Computed values

Q: What does r2SCAN meta-GGA give for the 119Sn Mössbauer spectrum of triclinic SnGa2In5 [P-1]?
A: The chemical isomer shift of tin relative to SnO2 or CaSnO3 is 2.62 mm/s, the Mössbauer quadrupole splitting of tin is 0.78 mm/s, the Vzz at the Sn nucleus is -9.37 ×10²¹ V/m² and the electric field gradient asymmetry η at the tin nucleus is 0.10.

Q: What does r2SCAN meta-GGA give for the 119Sn Mössbauer spectrum of hexagonal SnGa5Ba5 [P-6m2]?
A: The chemical isomer shift of tin relative to SnO2 or CaSnO3 is 1.94 mm/s, the Mössbauer quadrupole splitting of tin is -0.06 mm/s, the Vzz at the Sn nucleus is 0.72 ×10²¹ V/m² and the electric field gradient asymmetry η at the tin nucleus is 0.00.